Computed values

1. Al₂AcLaO₆ (space group No. 225): r²SCAN magnetic moment 0.00 μB/formula unit
2. TiS₂ (space group No. 166): r2SCAN+rVV10 magnetic moment 0.00 μB per formula unit
3. pyrite-type RhSe₂: RPBE magnetic moment per formula unit 0.00 μB
4. CuPt₂LiO₆ (space group No. 155): PBE+U magnetic moment 0.00 μB per formula unit